Crystal & Space group & Method & Remark & Result \\
\hline
W$_{2}$Ni$_{2}$CaSr$_{3}$O$_{12}$ & #1 & r²SCAN+U & - & magnetic moment 0.00 μB per formula unit \\
SrRu2Si & Cmcm & r2SCAN & - & total magnetic moment per formula unit 0.00 μB \\
Fe$_{5}$Si$_{3}$ & #65 & r2SCAN & - & total spin moment 0.00 μB per formula unit \\
Yb$_{2}$TiB$_{2}$O$_{6}$ & #12 & r²SCAN+U & - & total spin moment per formula unit 0.00 μB \\
CoMgYLa$_{2}$ & #123 & r2SCAN & - & total spin moment 0.00 μB/formula unit \\
ScKOCl$_{2}$ & #123 & r2SCAN & - & net magnetic moment 0.00 μB per formula unit \\
FeMnTi$_{2}$ & #123 & PBEsol & - & net magnetic moment 0.51 μB per formula unit \\
VLaKS$_{4}$ & #2 & r²SCAN+rVV10 & - & net moment per formula unit 1.00 μB \\
Ga$_{5}$Dy$_{2}$Ge$_{7}$ & #1 & r2SCAN & 4f moments left out & net moment 0.00 μB/formula unit \\
FeAuF6 & R32 & r²SCAN+rVV10 & - & net magnetic moment 0.00 μB/formula unit \\
Hf$_{2}$SeS$_{5}$ & #6 & HSE06+D3 & - & magnetic moment per formula unit 0.00 μB \\
Cu$_{2}$Fe$_{3}$ & #164 & LDA & another spin order may be lower & net magnetic moment 8.04 μB/formula unit \\